Simulation summary

Task: estimate the r²SCAN result for MgCd2Sn2Se5 [Cm].
Answer: lattice parameter a 7.078 Å, b-axis lattice constant 4.087 Å and lattice constant c 16.93 Å

Task: estimate the r²SCAN result for In2AlNSb2 [P3m1] (at a pressure of 2 GPa).
Answer: lattice parameter a 4.114 Å, lattice constant c 10.28 Å, ρ 5.666 g/cm3, ⟨d_NN⟩ 2.361 Å, shortest N nearest-neighbour distance 1.851 Å and distance from N to its farthest first-shell neighbor 1.851 Å

Task: estimate the PBEsol result for ordered Fe3Ge0.5Si0.5 [P4/mmm].
Answer: lattice parameter a 3.560 Å and lattice constant c 7.097 Å

Q: What does r²SCAN give for Si replacing In (site 1 of 7) in In7N3P3As [Cm] (dopant: Si, 7.14%)?
A: The lattice parameter a is 12.80 Å, the b-axis lattice constant is 3.908 Å, the lattice constant c is 11.66 Å, the ⟨d_NN⟩ at the dopant site is 1.752 Å and the lattice volume change on a per-atom basis is -1.840 %.